Simulation summary

When Nb2TiC3 (space group P-3m1) is calculated with DFT-PBEsol, the mean atomic volume is 10.7 Å³ per atom.